First-principles data

When HfWMn2 (space group #123) is calculated with r2SCAN, the g(EF) is 0.25 per eV per atom.